Calculated properties

| Formula | Theory | Result |
|---|---|---|
| P63/mmc Pt2Si3(10-10) on P21/c Ba2TiO4(001) | r2SCAN+rVV10 | shortest interatomic distance across the interface 1.65 Å; dipole-induced potential shift at the interface 2.45 eV |
| rhombohedral TlBiS2(01-12) grown on cubic Ge(100) | r2SCAN+rVV10 | shortest interatomic distance across the interface 2.33 Å |
| hexagonal Nd(0001) grown on tetragonal InGaP2(100) [zincblende (110)] | r2SCAN+rVV10 | shortest interatomic distance across the interface 2.80 Å; dipole-induced potential shift at the interface -1.37 eV |
| Pnma BaCu2S2(100) on P21 AsS2(100) | r2SCAN+rVV10 | shortest interatomic distance across the interface 2.18 Å |
| Fm-3m HfC(100) on I4/mmm Bi2O2Te(103) | r2SCAN+rVV10 | shortest interatomic distance across the interface 2.15 Å |
| orthorhombic Pd3S(001) grown on hexagonal PrBr3(10-10) | r2SCAN+rVV10 | shortest interatomic distance across the interface 2.45 Å; dipole-induced potential shift at the interface -0.340 eV |
| cubic SrPd2(100) grown on cubic MnS(100) | r2SCAN+rVV10 | shortest interatomic distance across the interface 2.46 Å; dipole-induced potential shift at the interface 0.10 eV |
| I41md NbP(001) on P3121 Te(10-10) | r2SCAN+rVV10 | shortest interatomic distance across the interface 2.78 Å |
| F-43m AlAs(110) on Cmm2 V2MoO8(010) | r2SCAN+rVV10 | shortest interatomic distance across the interface 1.79 Å |
| hexagonal Zr3Al3C5(0001) grown on orthorhombic SrIn2O4(100) | r2SCAN+rVV10 | shortest interatomic distance across the interface 1.81 Å; dipole-induced potential shift at the interface -0.54 eV |
| Fd-3m YRh2(110) on Cmc21 Si2N2O(110) | r2SCAN+rVV10 | shortest interatomic distance across the interface 2.16 Å; dipole-induced potential shift at the interface -0.60 eV |
| orthorhombic Ti3B4(001) grown on cubic ZnGa2O4(111) | r2SCAN+rVV10 | shortest interatomic distance across the interface 1.98 Å; dipole-induced potential shift at the interface 2.21 eV |
| tetragonal NbP(101) grown on monoclinic SrBi2O4(100) | r2SCAN+rVV10 | shortest interatomic distance across the interface 1.81 Å; dipole-induced potential shift at the interface 1.86 eV |
| Pm-3m RuAl(100) on Pnma PbCl2(101), fit 2 | r2SCAN+rVV10 | shortest interatomic distance across the interface 2.38 Å; dipole-induced potential shift at the interface -0.208 eV |
| hexagonal WN(10-10) grown on tetragonal PbF4(001) | r2SCAN+rVV10 | shortest interatomic distance across the interface 1.82 Å; dipole-induced potential shift at the interface -3.32 eV |
| Fm-3m YH2(111) on R-3m BaTiF6(11-20) | r2SCAN+rVV10 | shortest interatomic distance across the interface 2.18 Å; dipole-induced potential shift at the interface -1.56 eV |
| hexagonal Tm(10-10) grown on cubic ZnS(110), fit 2 | r2SCAN+rVV10 | shortest interatomic distance across the interface 2.54 Å; dipole-induced potential shift at the interface -0.946 eV |
| cubic TbZn(110) grown on orthorhombic SnS(100) | r2SCAN+rVV10 | shortest interatomic distance across the interface 2.53 Å; dipole-induced potential shift at the interface 0.00 eV |
| tetragonal NbP(101) grown on cubic InP(110) | r2SCAN+rVV10 | shortest interatomic distance across the interface 2.50 Å; dipole-induced potential shift at the interface 0.0169 eV |
| I4/mcm Hf2Ge(112) on P4/ncc Sr3SiO5(110) | r2SCAN+rVV10 | shortest interatomic distance across the interface 2.08 Å; dipole-induced potential shift at the interface 2.66 eV |
| P63/mmc Ti(10-10) on R-3c Al2O3(01-12), fit 2 | r2SCAN+rVV10 | shortest interatomic distance across the interface 1.94 Å; dipole-induced potential shift at the interface 0.626 eV |
| tetragonal TaO2(110) grown on cubic MgS(100) | r2SCAN+rVV10 | shortest interatomic distance across the interface 1.97 Å; dipole-induced potential shift at the interface 1.11 eV |
| rhombohedral Bi2Se3(0001) grown on cubic Ge(111) | r2SCAN+rVV10 | shortest interatomic distance across the interface 2.54 Å |
| orthorhombic PtF4(010) grown on tetragonal CaHCl(001) | r2SCAN+rVV10 | shortest interatomic distance across the interface 2.15 Å |